DFT results

Task: estimate the WC result for TaCo in #221.
Answer: magnetic moment 0.00 μB per formula unit

Q: What does r2SCAN+rVV10 give for CsRb4F5 in #12?
A: The magnetic moment is 0.00 μB per formula unit.

Task: estimate the r²SCAN result for Th2CoAuPb2 in #122.
Answer: magnetic moment 0.00 μB per formula unit

Q: What does r2SCAN+rVV10 give for LiY2AgTe4 in P21?
A: The magnetic moment is 0.00 μB per formula unit.

Task: estimate the r2SCAN+U result for La11V12O36 in P1.
Answer: magnetic moment 0.00 μB per formula unit

Task: estimate the r²SCAN result for KNa2VO4 in I-42m.
Answer: magnetic moment 0.00 μB per formula unit

Q: What does r2SCAN+U give for Ni4MnGe3O12 in #148?
A: The magnetic moment is 5.0 μB per formula unit.

Task: estimate the r²SCAN result for Ta2Si3As in #129.
Answer: magnetic moment 0.00 μB per formula unit

Q: What does r²SCAN give for Sc3Fe4Ge4 in Immm?
A: The magnetic moment is 0.00 μB per formula unit.

Task: estimate the r2SCAN+rVV10 result for Ag3Sb in #139.
Answer: magnetic moment 0.00 μB per formula unit

Q: What does GGA-PBEsol give for BaCu2O2 in #141?
A: The magnetic moment is 0.00 μB per formula unit.

Task: estimate the r2SCANh result for Ba2CaPoO6 in P1.
Answer: magnetic moment 0.00 μB per formula unit

Task: estimate the r2SCAN+U result for Cr3VO6 in R3.
Answer: magnetic moment 1.0 μB per formula unit

Q: What does MS-PBEl give for L12 TiCo3 (remark: doubtful)?
A: The magnetic moment is 2.84 μB per formula unit.

Task: estimate the r2SCAN+U result for Mn2IrO6 in P21/c.
Answer: magnetic moment 0.00 μB per formula unit

Task: estimate the GGA-PBEsol result for Mn3Fe3PtNi in #99 (remark: another spin order may be lower).
Answer: magnetic moment 5.66 μB per formula unit

Q: What does r2SCAN+U+rVV10 give for Rb4NaCr3Br12 in #229?
A: The magnetic moment is 11.0 μB per formula unit.

Q: What does r²SCAN give for NpAsS in #11?
A: The magnetic moment is 4.0 μB per formula unit.

Task: estimate the r²SCAN result for CaB6 in Pm-3m.
Answer: magnetic moment 0.00 μB per formula unit

Task: estimate the r²SCAN result for FeB3 in P63/mmc.
Answer: magnetic moment 2.06 μB per formula unit

Task: estimate the GGA-PBEsol result for Si5O4N4 in Pmc21.
Answer: magnetic moment 0.00 μB per formula unit

Q: What does r²SCAN give for Sr3Ni4Cu2P6 in #71?
A: The magnetic moment is 0.00 μB per formula unit.

Q: What does GGA-PBE give for MoIr3 in #194?
A: The magnetic moment is 0.00 μB per formula unit.

Task: estimate the r2SCAN+U result for NiTi(BO3)2 in #148.
Answer: magnetic moment 0.00 μB per formula unit

Q: What does r²SCAN give for Sc2Re in #6 (remark: the magnetic order is undecided)?
A: The magnetic moment is 0.86 μB per formula unit.

Q: What does r2SCAN+rVV10 give for GeTa2O7 in #52?
A: The magnetic moment is 0.00 μB per formula unit.

Q: What does HSE give for Na3Li3Zn2NiO6 in #157 (remark: another spin order may be lower)?
A: The magnetic moment is 2.00 μB per formula unit.

Task: estimate the r²SCAN result for potassium metavanadate in #63.
Answer: magnetic moment 0.00 μB per formula unit

Task: estimate the r2SCAN+U result for LaMoO3 in #62.
Answer: magnetic moment 0.00 μB per formula unit

Task: estimate the r²SCAN result for KLuCdF6 in #174.
Answer: magnetic moment 0.00 μB per formula unit

Task: estimate the LDA result for MnRh2O4 in Fd-3m.
Answer: magnetic moment 0.00 μB per formula unit

Task: estimate the GGA-PBEsol result for Fe3MnB2 in #42.
Answer: magnetic moment 5.39 μB per formula unit